Calculated properties

Task: estimate the r²SCAN+rVV10 shifted to the HSE06 gap result for trigonal PuYNaBr$_{6}$ in P-31c.
Answer: n(E ⊥ c) at 589 nm 1.73 and refractive index at 589 nm for light polarized along c 1.79

Q: What does r²SCAN shifted to the HSE06 gap give for K5ClF4 in R-3m?
A: The n(E ⊥ c) at 589 nm is 1.45 and the refractive index at 589 nm for light polarized along c is 1.46.

Q: What does r²SCAN+rVV10 shifted to the HSE06 gap give for K2AuBr7 in I4/mmm?
A: The n(E ⊥ c) at 589 nm is 3.55 and the refractive index at 589 nm for light polarized along c is 3.54.

Q: What does r²SCAN+rVV10 shifted to the HSE06 gap give for monoclinic C$_{18}$H$_{14}$O in P2$_{1}$?
A: The refractive index at 589 nm normal to the ab plane is 1.85, the index of refraction along b at a wavelength of 589 nm is 1.95 and the refractive index n along [100] at λ = 589 nm is 2.05.

Task: estimate the r²SCAN+rVV10 shifted to the HSE06 gap result for monoclinic CuTlF$_{2}$ in P2$_{1}$/m.
Answer: refractive index n at 5° from [100] (λ = 589 nm) 1.99, index of refraction along b at a wavelength of 589 nm 2.15 and n (λ = 589 nm, E nearly ⊥ ab) 2.19

Q: What does r²SCAN+rVV10 shifted to the HSE06 gap give for C5H2Cl3N in P21/c?
A: The refractive index n at 29° from [100] (λ = 589 nm) is 1.56, the 589 nm refractive index for polarization 35° off the c-axis is 1.93 and the index of refraction along b at a wavelength of 589 nm is 2.13.

Task: estimate the r²SCAN shifted to the HSE06 gap result for Ba2Si2O5(OH)2·H2O in Fdd2.
Answer: refractive index n along [100] at λ = 589 nm 1.62, index of refraction along b at a wavelength of 589 nm 1.63 and refractive index at 589 nm for light polarized along c 1.62

Task: estimate the r²SCAN shifted to the HSE06 gap result for orthorhombic PtGeAs in Pbca.
Answer: refractive index n along [100] at λ = 589 nm 4.50, index of refraction along b at a wavelength of 589 nm 4.34 and refractive index at 589 nm for light polarized along c 4.45

Task: estimate the r²SCAN shifted to the HSE06 gap result for orthorhombic MnMgAc$_{2}$S$_{5}$ in Cmc2$_{1}$.
Answer: refractive index n along [100] at λ = 589 nm 2.55, index of refraction along b at a wavelength of 589 nm 2.52 and refractive index at 589 nm for light polarized along c 2.52

Q: What does r²SCAN+rVV10 shifted to the HSE06 gap give for trigonal ThNa$_{2}$As$_{2}$ in P-3m1?
A: The n(E ⊥ c) at 589 nm is 4.53 and the refractive index at 589 nm for light polarized along c is 3.58.

Task: estimate the r²SCAN+rVV10 shifted to the HSE06 gap result for C21H21NO in P1.
Answer: 589 nm refractive index for polarization 40° off the c-axis 1.70, principal refractive index at 589 nm (14° from b) 1.90 and refractive index n at 34° from [100] (λ = 589 nm) 2.04

Task: estimate the r²SCAN+rVV10 shifted to the HSE06 gap result for LaYGeCl2 in P3m1.
Answer: n(E ⊥ c) at 589 nm 1.99 and refractive index at 589 nm for light polarized along c 3.27

Q: What does r²SCAN shifted to the HSE06 gap give for 12H-Ru$_{2}$Cr$_{2}$Ba$_{6}$Na$_{2}$O$_{17}$?
A: The n(E ⊥ c) at 589 nm is 2.10 and the refractive index at 589 nm for light polarized along c is 2.24.

Task: estimate the r²SCAN+rVV10 shifted to the HSE06 gap result for trigonal TiMn$_{2}$S$_{6}$ in P-3m1.
Answer: n(E ⊥ c) at 589 nm 5.03 and refractive index at 589 nm for light polarized along c 3.47

Q: What does r²SCAN+rVV10 shifted to the HSE06 gap give for orthorhombic PdK$_{2}$As$_{2}$ in Cmcm?
A: The refractive index n along [100] at λ = 589 nm is 3.48, the index of refraction along b at a wavelength of 589 nm is 4.12 and the refractive index at 589 nm for light polarized along c is 4.39.

Q: What does r²SCAN+U shifted to the HSE06 gap give for monoclinic WSnFeO$_{6}$ in C2/c?
A: The refractive index at 589 nm for light polarized along c is 2.46, the RI (589 nm, ⊥ bc plane) is 2.47 and the index of refraction along b at a wavelength of 589 nm is 2.89.

Task: estimate the r²SCAN shifted to the HSE06 gap result for orthorhombic Al$_{5}$O$_{9}$B in Cmc2$_{1}$.
Answer: refractive index n along [100] at λ = 589 nm 1.59, index of refraction along b at a wavelength of 589 nm 1.58 and refractive index at 589 nm for light polarized along c 1.59

Task: estimate the r²SCAN+rVV10 shifted to the HSE06 gap result for monoclinic BiCaBS$_{4}$ in C2/m.
Answer: refractive index n at 41° from [100] (λ = 589 nm) 2.46, 589 nm refractive index for polarization 23° off the c-axis 2.71 and index of refraction along b at a wavelength of 589 nm 2.99

Q: What does r²SCAN shifted to the HSE06 gap give for monoclinic NaGeCO$_{7}$P in P2$_{1}$/m?
A: The index of refraction along b at a wavelength of 589 nm is 1.54, the refractive index n at 9° from [100] (λ = 589 nm) is 1.59 and the n (λ = 589 nm, E nearly ⊥ ab) is 1.65.

Task: estimate the r²SCAN+U shifted to the HSE06 gap result for monoclinic Pd$_{3}$Mn$_{2}$O$_{8}$ in C2/m.
Answer: index of refraction along b at a wavelength of 589 nm 3.33, 589 nm refractive index for polarization 32° off the c-axis 3.36 and refractive index n at 46° from [100] (λ = 589 nm) 3.86

Task: estimate the r²SCAN+U+rVV10 shifted to the HSE06 gap result for monoclinic MnPbCl$_{5}$ in C2/c.
Answer: refractive index n at 49° from [100] (λ = 589 nm) 1.97, index of refraction along b at a wavelength of 589 nm 2.23 and 589 nm refractive index for polarization 30° off the c-axis 2.35

Q: What does r²SCAN+rVV10 shifted to the HSE06 gap give for monoclinic C$_{14}$H$_{9}$N$_{3}$O$_{3}$ in P2$_{1}$?
A: The 589 nm refractive index for polarization 43° off the c-axis is 1.82, the index of refraction along b at a wavelength of 589 nm is 1.99 and the refractive index n at 39° from [100] (λ = 589 nm) is 2.04.

Task: estimate the r²SCAN+U shifted to the HSE06 gap result for monoclinic ScFeBa$_{2}$O$_{5}$ in P2$_{1}$/m.
Answer: refractive index n along [100] at λ = 589 nm 2.03, principal refractive index at 589 nm (5° from b) 2.03 and n (λ = 589 nm, E nearly ⊥ ab) 2.05

Task: estimate the r²SCAN+rVV10 shifted to the HSE06 gap result for monoclinic TcHg$_{2}$Cl$_{8}$ in C2/m.
Answer: refractive index n at 11° from [100] (λ = 589 nm) 2.14, index of refraction along b at a wavelength of 589 nm 2.22 and 589 nm refractive index for polarization 10° off the c-axis 2.28